Calculated properties

Calculations on ThCr2Si2-type As2BaNi2 with MACE-MPA-0 (machine-learned potential) yield a unit-cell volume (Z = 2) of 202.0 Å³. Calculations on quartz (silicon(IV) oxide) in P3221, no. 154 with DFT (PBE) yield a volume of the conventional unit cell (Z = 3) of 120.3 Å³. Calculations on Li2Mo2O11Se2 in Pmn21, no. 31 with r²SCAN0 yield a volume of the unit cell of 2611 Å³ and a number of formula units Z of 12. With r²SCAN+rVV10, we obtain for SrBi2Te4 (strontium bismuth telluride) in Cmcm, no. 63 a unit cell volume of 1000 Å³ and a number of atoms in the cell of 28. Calculations on intermetallic HfPdAuIn in Imm2, no. 44 with PET-OMAD-S (machine-learned potential) yield a unit-cell volume of 143.5 Å³, a number of formula units Z of 2 and a volume per atom of 17.93 Å³. Calculations on silicon monophosphide (SiP) in R3m, no. 160 with DFT (LDA) yield a conventional cell volume (hexagonal axes) of 232.6 Å³ and a number of atoms in the cell of 12. With DFT (PBEsol), we obtain for intermetallic CoCu7 in Fmmm, no. 69 a unit cell volume of 358.6 Å³ and a number of atoms in the cell of 32. Calculations on Li2Fe(SO4)2 in P21/c with r²SCAN+U yield a cell volume (Z = 2) of 306.8 Å³ and a volume per atom of 11.80 Å³. With hybrid DFT (HSE06), we obtain for intermetallic Zr3V3Au2 in R32, no. 155 a unit-cell volume (hexagonal axes, Z = 3) of 421.7 Å³. Calculations on Rb2LiNbO4 (rubidium lithium niobium oxide) in P21, no. 4 with DFT (r2SCAN) yield a volume of the unit cell (16 atoms) of 281.6 Å³. With hybrid DFT (HSE06), we obtain for LiCuO in I4/mmm a volume of the unit cell of 274.1 Å³, a number of atoms in the cell of 24 and a volume per atom of 11.42 Å³. Calculations on intermetallic La2Rh3ZnGa4 in P-4m2, no. 115 with DFT (r2SCAN) yield a volume of the conventional unit cell of 190.5 Å³ and a number of formula units Z of 1. Calculations on AlNbO4 in P-4m2 with LAK yield a cell volume V (Z = 1) of 61.39 Å³. With DFT (r2SCAN), we obtain for NiPtGe4 (nickel platinum germanide) in P21212, no. 18 a volume of the conventional unit cell (Z = 2) of 199.2 Å³ and a volume per atom of 16.60 Å³. Calculations on Ge4Sn in C2/m, no. 12 with GFN1-xTB (tight binding) yield a volume of the unit cell of 513.7 Å³ and a number of formula units Z of 4. Calculations on Al4Ba2Ga3InLa2 in I4mm, no. 107 with DFT (PBEsol) yield a unit cell volume of 625.6 Å³ and a number of formula units Z of 2.